Simulation summary

SrPbCl4 (I41/amd) by DFT-HSE06 => computed band-gap energy 5.03 eV
Sb6S2Se2Te5 (C2/m) by rVV10 (remark: doubtful: the gap is so narrow that the bands may be crossed or inverted) => computed band-gap energy 0.06 eV
SrAl2As2 (R-3m) by DFT-HSE06 => computed band-gap energy 0.59 eV